{"compound": "rock-salt CaTe", "space_group": "Fm-3m", "system": "+1% biaxial strain in the (001) plane", "method": "PET-OMat-S (machine-learned potential)", "energy relative to the unstrained cell [meV/atom]": 1.812, "mean in-plane stress, positive in tension [GPa]": 0.862}
{"compound": "phi-AgIn2", "system": "+0.5% biaxial strain in the (001) plane", "method": "PET-MAD-S 1.6 (machine-learned potential)", "energy relative to the unstrained cell [meV/atom]": 0.246, "mean in-plane stress, positive in tension [GPa]": 0.357}